ordered Sn0.25Ge0.125Si0.625 in Cm was studied in GFN1-xTB (tight binding), where its conventional cell volume (16 atoms) equals 388.8 Å³.
ScY2BN4 in I4/mmm was studied in PBE, where its conventional cell volume (16 atoms) equals 202.0 Å³.